Calculations on monoclinic CuF2 (P21/c) with PET-MAD-S 1.6 (machine-learned potential) yield a unit cell volume (6 atoms) of 68.60 Å³ and a volume per atom of 11.43 Å³.

Calculations on NaAgF3 (No. 9) with r2SCAN yield a unit cell volume of 287.2 Å³ and a number of formula units Z of 4.

Calculations on FeTa2VO8 (No. 44) with PBE+U yield a unit cell volume (Z = 2) of 275.8 Å³.

With r2SCAN, we obtain for ZrTi3C2 (No. 164) a unit cell volume of 172.4 Å³ and a number of atoms in the cell of 12.

With r2SCAN, we obtain for HfZrW4 (No. 216) a unit cell volume of 440.6 Å³ and a number of formula units Z of 4.

Calculations on ZrHfNbN3 (Imm2) with PBE yield a unit cell volume of 139.2 Å³ and a number of formula units Z of 2.

Calculations on Fe3PtSb8 (No. 10) with r2SCAN yield a unit cell volume of 260.6 Å³, a number of atoms in the cell of 12 and a volume per atom of 21.72 Å³.

With PET-OMat-S (machine-learned potential), we obtain for ScPtNiCu (Pmmm) a unit cell volume of 57.01 Å³ and a number of formula units Z of 1.

Calculations on La3AuS6 (No. 2) with PET-OMat-S (machine-learned potential) yield a unit cell volume (10 atoms) of 261.7 Å³ and a volume per atom of 26.17 Å³.

Calculations on CdMg2ZnS4 (No. 5) with r2SCAN yield a unit cell volume of 359.1 Å³, a number of formula units Z of 2 and a volume per atom of 22.44 Å³.

Calculations on CsRbHfF6 (No. 156) with PET-MAD-S 1.6 (machine-learned potential) yield a unit cell volume (Z = 1) of 164.5 Å³ and a volume per atom of 18.28 Å³.

Calculations on HgAu2SeS (No. 8) with r2SCAN+rVV10 yield a unit cell volume of 241.4 Å³, a number of formula units Z of 2 and a volume per atom of 24.14 Å³.

With r2SCAN, we obtain for CaLa2ZrSe6 (No. 14) a unit cell volume of 535.4 Å³ and a number of atoms in the cell of 20.

Calculations on PtCuSn2 (P-3m1) with PBEsol yield a unit cell volume of 76.61 Å³ and a number of formula units Z of 1.

Calculations on LiAlH4 (I41/a) with r2SCAN yield a unit cell volume (24 atoms) of 214.2 Å³.

Calculations on Lu3LiAl2 (No. 123) with r2SCAN yield a unit cell volume of 132.7 Å³ and a number of formula units Z of 1.